First-principles data

Calculations on La3Pd20Si6 (Fm-3m) with r²SCAN yield a Drude plasma frequency of 2.79 eV, a root-mean-square Fermi velocity of 3.71 ×10⁵ m/s and a bulk resistivity × electron mean free path of 25.3 ×10⁻¹⁶ Ω m². With r2SCAN+rVV10, we obtain for SbSe2 (R-3m) a Drude plasma frequency of 3.28 eV, a root-mean-square Fermi velocity of 4.22 ×10⁵ m/s, a bulk resistivity × electron mean free path of 21.3 ×10⁻¹⁶ Ω m², a plasma frequency along the direction where it is lowest of 1.85 eV, an ω_p,max of 3.80 eV and a ρ_0λ along the best axis of 16.3 ×10⁻¹⁶ Ω m². Calculations on V3W4Mo4 (C2/m) with r²SCAN yield a Drude plasma frequency of 6.08 eV, a root-mean-square Fermi velocity of 7.00 ×10⁵ m/s, a bulk resistivity × electron mean free path of 9.92 ×10⁻¹⁶ Ω m², a plasma frequency along the direction where it is lowest of 5.64 eV, an ω_p,max of 6.86 eV and a ρ_0λ along the best axis of 7.98 ×10⁻¹⁶ Ω m². With r²SCAN, we obtain for Ba2PdPt (P2_1/m) a Drude plasma frequency of 1.58 eV, a root-mean-square Fermi velocity of 4.50 ×10⁵ m/s, a bulk resistivity × electron mean free path of 94.5 ×10⁻¹⁶ Ω m², a plasma frequency along the direction where it is lowest of 1.26 eV, an ω_p,max of 1.95 eV and a ρ_0λ along the best axis of 61.8 ×10⁻¹⁶ Ω m². With r²SCAN, we obtain for Sr2Cu3InGe4 (P-4m2) a Drude plasma frequency of 4.16 eV, a root-mean-square Fermi velocity of 6.95 ×10⁵ m/s, a bulk resistivity × electron mean free path of 21.0 ×10⁻¹⁶ Ω m², a plasma frequency along the direction where it is lowest of 2.67 eV, an ω_p,max of 4.73 eV and a ρ_0λ along the best axis of 17.0 ×10⁻¹⁶ Ω m². Calculations on Sr2PdCu6Si (R-3m) with r²SCAN yield a Drude plasma frequency of 3.74 eV, a root-mean-square Fermi velocity of 5.29 ×10⁵ m/s, a bulk resistivity × electron mean free path of 19.8 ×10⁻¹⁶ Ω m², a plasma frequency along the direction where it is lowest of 2.69 eV, an ω_p,max of 4.17 eV and a ρ_0λ along the best axis of 16.3 ×10⁻¹⁶ Ω m². With r²SCAN, we obtain for TiV2Mo3B4 (Amm2) a Drude plasma frequency of 3.23 eV, a root-mean-square Fermi velocity of 3.91 ×10⁵ m/s, a bulk resistivity × electron mean free path of 19.4 ×10⁻¹⁶ Ω m², a plasma frequency along the direction where it is lowest of 3.09 eV, an ω_p,max of 3.36 eV and a ρ_0λ along the best axis of 17.2 ×10⁻¹⁶ Ω m². With r2SCAN+rVV10, we obtain for Cs2IrI2Cl4 (I4/mmm) a Drude plasma frequency of 1.25 eV, a root-mean-square Fermi velocity of 1.98 ×10⁵ m/s, a bulk resistivity × electron mean free path of 65.3 ×10⁻¹⁶ Ω m², a plasma frequency along the direction where it is lowest of 1.18 eV, an ω_p,max of 1.38 eV and a ρ_0λ along the best axis of 51.8 ×10⁻¹⁶ Ω m². Calculations on SrAgIn3 (Cmcm) with r²SCAN yield a Drude plasma frequency of 5.00 eV, a root-mean-square Fermi velocity of 8.41 ×10⁵ m/s, a bulk resistivity × electron mean free path of 17.5 ×10⁻¹⁶ Ω m², a plasma frequency along the direction where it is lowest of 4.49 eV, an ω_p,max of 5.35 eV and a ρ_0λ along the best axis of 15.4 ×10⁻¹⁶ Ω m². With r²SCAN, we obtain for Sc2MgZn8 (Immm) a Drude plasma frequency of 4.09 eV, a root-mean-square Fermi velocity of 5.35 ×10⁵ m/s, a bulk resistivity × electron mean free path of 17.2 ×10⁻¹⁶ Ω m², a plasma frequency along the direction where it is lowest of 3.31 eV, an ω_p,max of 4.72 eV and a ρ_0λ along the best axis of 13.4 ×10⁻¹⁶ Ω m². With r²SCAN, we obtain for Pt4InB (C2/c) a Drude plasma frequency of 5.06 eV, a root-mean-square Fermi velocity of 6.59 ×10⁵ m/s, a bulk resistivity × electron mean free path of 13.3 ×10⁻¹⁶ Ω m², a plasma frequency along the direction where it is lowest of 4.85 eV, an ω_p,max of 5.33 eV and a ρ_0λ along the best axis of 12.2 ×10⁻¹⁶ Ω m². Calculations on Sc3Rh2PdGa3 (P-62m) with r²SCAN yield a Drude plasma frequency of 3.70 eV, a root-mean-square Fermi velocity of 4.05 ×10⁵ m/s, a bulk resistivity × electron mean free path of 15.8 ×10⁻¹⁶ Ω m², a plasma frequency along the direction where it is lowest of 3.60 eV, an ω_p,max of 3.89 eV and a ρ_0λ along the best axis of 15.7 ×10⁻¹⁶ Ω m². With r²SCAN, we obtain for Zr2NbPd9 (P4/mmm) a Drude plasma frequency of 2.52 eV, a root-mean-square Fermi velocity of 2.73 ×10⁵ m/s, a bulk resistivity × electron mean free path of 25.4 ×10⁻¹⁶ Ω m², a plasma frequency along the direction where it is lowest of 1.89 eV, an ω_p,max of 2.78 eV and a ρ_0λ along the best axis of 21.3 ×10⁻¹⁶ Ω m². Calculations on Mo3AlB4 (Pmmm) with r²SCAN yield a Drude plasma frequency of 4.44 eV, a root-mean-square Fermi velocity of 4.87 ×10⁵ m/s, a bulk resistivity × electron mean free path of 13.1 ×10⁻¹⁶ Ω m², a plasma frequency along the direction where it is lowest of 2.70 eV, an ω_p,max of 5.50 eV and a ρ_0λ along the best axis of 9.08 ×10⁻¹⁶ Ω m². With r2SCAN+U, we obtain for CuCr2WO8 (Cmmm) a Drude plasma frequency of 0.74 eV, a root-mean-square Fermi velocity of 1.30 ×10⁵ m/s, a bulk resistivity × electron mean free path of 139 ×10⁻¹⁶ Ω m², a plasma frequency along the direction where it is lowest of 0.47 eV, an ω_p,max of 1.04 eV and a ρ_0λ along the best axis of 80.1 ×10⁻¹⁶ Ω m². With r²SCAN, we obtain for Nb2MnFe (Fm-3m) a Drude plasma frequency of 4.00 eV, a root-mean-square Fermi velocity of 3.74 ×10⁵ m/s and a bulk resistivity × electron mean free path of 13.0 ×10⁻¹⁶ Ω m². With r²SCAN, we obtain for LaCuAs (P6_3/mmc) a Drude plasma frequency of 3.19 eV, a root-mean-square Fermi velocity of 3.27 ×10⁵ m/s, a bulk resistivity × electron mean free path of 17.1 ×10⁻¹⁶ Ω m², a plasma frequency along the direction where it is lowest of 2.63 eV, an ω_p,max of 3.43 eV and a ρ_0λ along the best axis of 15.3 ×10⁻¹⁶ Ω m². With r²SCAN, we obtain for Ca2Ir3PdSi4 (P-4m2) a Drude plasma frequency of 3.99 eV, a root-mean-square Fermi velocity of 4.19 ×10⁵ m/s, a bulk resistivity × electron mean free path of 14.2 ×10⁻¹⁶ Ω m², a plasma frequency along the direction where it is lowest of 2.44 eV, an ω_p,max of 4.57 eV and a ρ_0λ along the best axis of 11.3 ×10⁻¹⁶ Ω m². Calculations on SrHf4Se8 (R-3m) with r2SCAN+rVV10 yield a Drude plasma frequency of 2.99 eV, a root-mean-square Fermi velocity of 5.43 ×10⁵ m/s, a bulk resistivity × electron mean free path of 30.6 ×10⁻¹⁶ Ω m², a plasma frequency along the direction where it is lowest of 1.00 eV, an ω_p,max of 3.60 eV and a ρ_0λ along the best axis of 21.3 ×10⁻¹⁶ Ω m². With r²SCAN, we obtain for LaMg9Rh3 (C2/m) a Drude plasma frequency of 3.20 eV, a root-mean-square Fermi velocity of 3.38 ×10⁵ m/s, a bulk resistivity × electron mean free path of 17.9 ×10⁻¹⁶ Ω m², a plasma frequency along the direction where it is lowest of 2.64 eV, an ω_p,max of 3.46 eV and a ρ_0λ along the best axis of 15.4 ×10⁻¹⁶ Ω m². Calculations on VCoNi (Cmcm) with r²SCAN yield a Drude plasma frequency of 2.41 eV, a root-mean-square Fermi velocity of 2.43 ×10⁵ m/s, a bulk resistivity × electron mean free path of 22.8 ×10⁻¹⁶ Ω m², a plasma frequency along the direction where it is lowest of 1.09 eV, an ω_p,max of 3.16 eV and a ρ_0λ along the best axis of 14.1 ×10⁻¹⁶ Ω m². With r²SCAN, we obtain for ThRe4Si2 (Pnnm) a Drude plasma frequency of 2.00 eV, a root-mean-square Fermi velocity of 2.58 ×10⁵ m/s, a bulk resistivity × electron mean free path of 34.7 ×10⁻¹⁶ Ω m², a plasma frequency along the direction where it is lowest of 1.01 eV, an ω_p,max of 2.98 eV and a ρ_0λ along the best axis of 17.0 ×10⁻¹⁶ Ω m². With r2SCAN+rVV10, we obtain for YSe3 (Cmcm) a Drude plasma frequency of 6.66 eV, a root-mean-square Fermi velocity of 15.4 ×10⁵ m/s, a bulk resistivity × electron mean free path of 17.2 ×10⁻¹⁶ Ω m², a plasma frequency along the direction where it is lowest of 0.47 eV, an ω_p,max of 8.15 eV and a ρ_0λ along the best axis of 11.5 ×10⁻¹⁶ Ω m². Calculations on BaSrNi4Si2 (P-6m2) with r²SCAN yield a Drude plasma frequency of 5.14 eV, a root-mean-square Fermi velocity of 5.61 ×10⁵ m/s, a bulk resistivity × electron mean free path of 11.3 ×10⁻¹⁶ Ω m², a plasma frequency along the direction where it is lowest of 0.72 eV, an ω_p,max of 6.28 eV and a ρ_0λ along the best axis of 7.62 ×10⁻¹⁶ Ω m². With r²SCAN, we obtain for MgTa3Ru4 (Pmmm) a Drude plasma frequency of 3.49 eV, a root-mean-square Fermi velocity of 4.41 ×10⁵ m/s, a bulk resistivity × electron mean free path of 19.5 ×10⁻¹⁶ Ω m², a plasma frequency along the direction where it is lowest of 2.63 eV, an ω_p,max of 4.17 eV and a ρ_0λ along the best axis of 14.0 ×10⁻¹⁶ Ω m². Calculations on HfTiCuAu (P4mm) with r²SCAN yield a Drude plasma frequency of 4.20 eV, a root-mean-square Fermi velocity of 4.50 ×10⁵ m/s, a bulk resistivity × electron mean free path of 13.3 ×10⁻¹⁶ Ω m², a plasma frequency along the direction where it is lowest of 3.48 eV, an ω_p,max of 4.52 eV and a ρ_0λ along the best axis of 11.4 ×10⁻¹⁶ Ω m². Calculations on La2PdAu3Ge4 (P-4m2) with r²SCAN yield a Drude plasma frequency of 4.13 eV, a root-mean-square Fermi velocity of 5.73 ×10⁵ m/s, a bulk resistivity × electron mean free path of 18.0 ×10⁻¹⁶ Ω m², a plasma frequency along the direction where it is lowest of 3.28 eV, an ω_p,max of 4.50 eV and a ρ_0λ along the best axis of 15.1 ×10⁻¹⁶ Ω m². With r²SCAN, we obtain for V3CoRu2 (P4/mmm) a Drude plasma frequency of 3.62 eV, a root-mean-square Fermi velocity of 2.73 ×10⁵ m/s, a bulk resistivity × electron mean free path of 12.0 ×10⁻¹⁶ Ω m², a plasma frequency along the direction where it is lowest of 2.81 eV, an ω_p,max of 3.97 eV and a ρ_0λ along the best axis of 9.78 ×10⁻¹⁶ Ω m². Calculations on TaV4Fe5 (P4/mmm) with r²SCAN yield a Drude plasma frequency of 4.27 eV, a root-mean-square Fermi velocity of 3.39 ×10⁵ m/s, a bulk resistivity × electron mean free path of 9.89 ×10⁻¹⁶ Ω m², a plasma frequency along the direction where it is lowest of 3.34 eV, an ω_p,max of 4.67 eV and a ρ_0λ along the best axis of 8.50 ×10⁻¹⁶ Ω m². With r2SCAN+rVV10, we obtain for SnBi (Imm2) a Drude plasma frequency of 8.62 eV, a root-mean-square Fermi velocity of 12.9 ×10⁵ m/s, a bulk resistivity × electron mean free path of 8.91 ×10⁻¹⁶ Ω m², a plasma frequency along the direction where it is lowest of 8.32 eV, an ω_p,max of 9.10 eV and a ρ_0λ along the best axis of 8.26 ×10⁻¹⁶ Ω m². With r²SCAN, we obtain for YIrZn (Cmcm) a Drude plasma frequency of 3.82 eV, a root-mean-square Fermi velocity of 4.67 ×10⁵ m/s, a bulk resistivity × electron mean free path of 17.4 ×10⁻¹⁶ Ω m², a plasma frequency along the direction where it is lowest of 2.93 eV, an ω_p,max of 4.46 eV and a ρ_0λ along the best axis of 14.5 ×10⁻¹⁶ Ω m². With r2SCAN+rVV10, we obtain for Sr2BiGeS5 (Cmc2_1) a Drude plasma frequency of 2.42 eV, a root-mean-square Fermi velocity of 12.0 ×10⁵ m/s, a bulk resistivity × electron mean free path of 101 ×10⁻¹⁶ Ω m², a plasma frequency along the direction where it is lowest of 0.12 eV, an ω_p,max of 4.18 eV and a ρ_0λ along the best axis of 33.7 ×10⁻¹⁶ Ω m².